Simulation summary

## zincblende magnesium monosulfide
LAK results
cell volume (8 atoms): 181.3 Å³

## ZnSrOTe (No. 160)
rev-vdW-DF2 results
unit cell volume (hexagonal axes): 280.3 Å³
number of atoms in the cell: 12

## PtNiSb2 (No. 164)
r²SCAN results
unit cell volume (Z = 1): 75.91 Å³

## HgMgS2 (No. 26)
GGA-PBEsol results
unit-cell volume: 191.0 Å³
number of formula units Z: 2